Calculated properties

SrIr2P2 in P3_221, no. 154; hybrid DFT (HSE06); unit cell volume: 275.0 Å³; number of formula units Z: 3
cubic TlCaF3; SevenNet-l3i5 (machine-learned potential); volume of the unit cell: 92.10 Å³; number of formula units Z: 1